crystal & space group & method & result \\
\hline
Rb$_2$CuAuI$_6$ & I4/mmm & vdW-DF-C09 & unit cell volume (Z = 2) 735.8 Å³ \\
PN$_2$F$_5$ & P1 & SCAN+rVV10 & unit cell volume 115.6 Å³; number of formula units Z 1; volume per atom 14.46 Å³ \\
SiC & Pnnm & PBEsol & unit cell volume 86.82 Å³; number of formula units Z 4 \\
ScNb$_7$ & Im$\bar{3}$m & r²SCAN & unit cell volume 295.7 Å³; number of atoms in the cell 16 \\
Pt$_2$BeSi & Fm$\bar{3}$m & r²SCAN & unit cell volume (Z = 4) 204.8 Å³ \\
Zr$_2$Rh$_4$AlPb & R$\bar{3}$m & PBEsol & unit cell volume (hexagonal axes) 395.9 Å³; number of atoms in the cell 24 \\
CdZn$_3$SeS$_3$ & Amm2 & r²SCAN+SOC & unit cell volume 347.6 Å³; number of formula units Z 2; volume per atom 21.72 Å³ \\
HfZrMo$_2$N$_4$ & Pmm2 & SevenNet-0 (machine-learned potential) & unit cell volume 88.78 Å³; number of atoms in the cell 8 \\